Y6As5Se [C2/m]; r²SCAN; interband ε2 (3 eV): 9.2; interband ε2 (5 eV): 9.1
Pr2Zn5Sn [Cmcm]; r²SCAN; interband ε2 (0.5 eV): 62; interband ε2 (0.75 eV): 42; interband ε2 (1 eV): 33; interband ε2 (1.25 eV): 29; interband ε2 (1.5 eV): 26; interband ε2 (2 eV): 17
perovskite MnGdO3; r²SCAN+U; energy above hull: 0.0 meV/atom; density: 7.41 g/cm³
GaInAu2Y [P4/nmm]; r²SCAN; mean interband ε2 from 800 to 2500 nm: 25
C2/c BiO2(100) grown on Pmc21 AlGaN2(100) [wurtzite (11-20)]; r²SCAN+rVV10 with HSE06 band edges; valence offset (film less substrate): -1.13 eV; conduction offset (film less substrate): -3.21 eV
Ni2Co3IrRu2 [Pmmm], +1.5% biaxial strain in the (001) plane, other dimensions held; OFR2; calculated band gap: 0.00 eV
SnLa2Br2 [R-3m], -1% biaxial strain in the (0001) plane; r²SCAN+D3(BJ); calculated smallest direct gap: 0.565 eV
InAt [Fm-3m]; HSE; electron effective mass: 0.22 electron masses
In3S4 [Fd-3m]; anisotropic Eliashberg theory in r²SCAN; superconducting temperature by anisotropic Eliashberg theory in r2SCAN, with any correction for spin-orbit coupling: 13.0 K
Imm2 Cu2GeTe3(121) on P63/m LaBr3(10-10); r²SCAN+rVV10; shortest distance across: 3.26 Å; interface dipole: -0.27 eV
PbHg2MgTe4 [I-4]; DFT-LDA; lowest optical phonon at the zone centre (negative if imaginary): 22.72 cm⁻¹
SnNa3Cl6 [R3]; r²SCAN+rVV10; largest spin moment within a sphere: 0.26 μB
CaNaAsO4 [I-4]; MGGAC; electron effective mass: 0.52 electron masses
Sr2TlKBr6 [R3]; r²SCAN+rVV10; calculated band gap: 4.47 eV
Zn2RhTi [P21/m]; r²SCAN; permittivity at 633 nm (ε1): 0.55; permittivity at 633 nm (ε2): 18
Sc2SrF8 [C2/m], zirconium replacing scandium (ZrSc); r²SCAN with HSE06 band edges (remark: further charges may be stable); zero phonon line (hole capture at charge 0): 6.86 eV; relaxation energy (hole capture at charge 0): 1.33 eV; mean phonon energy (hole capture at charge 0): 60 meV; lower bound on the Huang Rhys factor (hole capture at charge 0): 22.2; classical barrier to nonradiative capture (hole capture at charge 0): 5.77 eV; emission peak if radiative (hole capture at charge 0): 5.53 eV
CrDyTeO6 [P-31c], at 600 K; r²SCAN+U; lattice thermal conductivity within one 100 nm grain (a): 4.5 W/(m K); lattice thermal conductivity within one 100 nm grain (b): 4.5 W/(m K); lattice thermal conductivity within one 100 nm grain (c): 3.6 W/(m K)
IrNi2Ca2 [C2/c]; r²SCAN; volume: 18.9 Å³ per atom
SnIr4Sr2Ge3 [P-4m2]; r²SCAN; elastic constant (C11): 181 GPa; elastic constant (C12): 111 GPa; elastic constant (C13): 106 GPa; elastic constant (C33): 183 GPa; elastic constant (C44): 53.4 GPa; elastic constant (C66): 58.9 GPa
Sb2O3 [Pccn], sulfur replacing oxygen (SO), site 8e at 0.15 0.06 0.86, in the growth that favours it most; r²SCAN with HSE06 band edges (remark: further charges may be stable); formation energy with Fermi level at valence band top (charge 0): 0.66 eV
Al3K4Si3O12 [P-43n]; r²SCAN; volume: 18.1 Å³ per atom
Au3PdHf2 [P4mm]; r²SCAN; bulk modulus: 176 GPa
ZnMg2O3 [Cmc21], cerium replacing zinc (CeZn), in the growth that favours it most; r²SCAN with HSE06 band edges (remark: further charges may be stable); formation energy with Fermi level in mid gap: 1.01 eV
Ti2AsTe2 [R-3m]; GGA-PBEsol; magnetic moment: 0.00 μB per atom
(001)-oriented SnBe6Te8 surface [P-42m]; r²SCAN+rVV10; surface ionization energy: 5.12 eV
ZrPbTl2S4 [C2/c]; r²SCAN+rVV10 shifted to the HSE06 gap; refractive index at 589 nm (at 29° from c): 3.37; refractive index at 589 nm (at 10° from a): 3.46; refractive index at 589 nm (along b): 3.47
IrNi8Y3 [R-3m]; r²SCAN; elastic constant (C11): 238 GPa; elastic constant (C12): 122 GPa; elastic constant (C13): 103 GPa; elastic constant (C33): 252 GPa; elastic constant (C44): 60.8 GPa; elastic constant (C14): 12.9 GPa
Ac2SiBr2 [P-3m1]; r²SCAN+rVV10; mean Bader charge (Ac): 1.85 e; mean Bader charge (Si): -2.12 e; mean Bader charge (Br): -0.79 e
TiSTe [P-6m2], at 6 GPa; rVV10; volume: 20.9 Å³ per atom
Hf2TiPd4P4 [Pm]; PET-OMAD-S (machine-learned potential) (remark: without LO-TO splitting); highest zone-center phonon: 385 cm⁻¹
RuThSi3 [I4mm], neutral antisite ruthenium on the thorium sublattice (RuTh), 25-atom cell, from the pure elements; r²SCAN+SOC (remark: doubtful: it includes the strain energy of another functional's geometry); formation energy: 4.16 eV
PdCa2O4 [Pbam], missing palladium atom (VPd); r²SCAN with HSE06 band edges (remark: further charges may be stable); emission width at 300 K (hole capture at charge -2): 0.34 eV